At the DFT (r2SCAN) level, Cu2SiS3 (P21/c) shows a total magnetization of 0.00 μB per formula unit. According to DFT (r2SCAN), GaY₂C (P6₃/mmc, No. 194) has a total magnetic moment of 0.3 μB/formula unit. At the r2SCAN+rVV10 level, U₂AgTl₂Se₆ (C2/m, No. 12) shows a magnetic moment per formula unit of 0.00 μB. According to DFT (r2SCAN), Ta₂Ba₄O₉ (P6₃/m, No. 176) has a net magnetic moment of 0.00 μB/formula unit.